[DFT (r2SCAN)] V2RhBaO8 (P-3) (remark: has imaginary modes): most imaginary phonon frequency = -49 cm-1
[DFT (r2SCAN)] Ta4WRh (P4/mmm): states at the Fermi level per eV per atom of its element (Ta 5d) = 0.53, states at the Fermi level per eV per atom of its element (W 5d) = 0.42, states at the Fermi level per eV per atom of its element (Rh 4d) = 0.47
[r2SCAN+rVV10] ScSbTe3 (Pnma): rms displacement along one axis at 298 K (Sc) = 0.116 Å, rms displacement along one axis at 298 K (Sb) = 0.151 Å, rms displacement along one axis at 298 K (Te) = 0.122 Å
[r2SCAN+rVV10] In2CuSe2S2 (C2): magnetisation = 0.038 T, spin polarisation at Fermi level = -36 %
[DFT (r2SCAN)] Cr3Si4 (I4/mmm): bulk modulus = 222 GPa
[DFT (r2SCAN)] benitoite-type TiBaSi3O9: energy above hull = 0.0 meV/atom, cohesive energy = 6.51 eV/atom, density = 3.66 g/cm³; vs observed: density = 3.6 g/cm³ (benitoite, from specific gravity)
[DFT (PBEsol)] Al4MgLi3 (P-4m2), neutral Mg vacancy (VMg), supercell of 32 atoms (remark: doubtful: it relaxed to a cell whose proportions differ from the given one's by over 8%): density of states within about 0.4 eV of the Fermi level = 0.326 states/eV per atom
[DFT (r2SCAN)] Hf6RuSi2 (P-62m): width of hyperbolic range = 0.00 eV, mean interband ε2 from 800 to 2500 nm = 39